TaNbAsP (space group No. 7) was studied in PET-MAD-S 1.6 (machine-learned potential), where its cell volume equals 133.3 Å³ and its number of atoms in the cell equals 8. Cr6IrRh (space group No. 200) was studied in PBEsol, where its cell volume equals 96.15 Å³ and its number of atoms in the cell equals 8. Within r2SCAN+U+rVV10, NaLiMn2Br6 (space group No. 146) is found to have a cell volume (hexagonal axes) of 762.3 Å³ and a number of formula units Z of 3. Within PBEsol, ScGaAlInN4 (space group No. 6) is found to have a cell volume of 102.6 Å³, a number of formula units Z of 1 and a volume per atom of 12.82 Å³.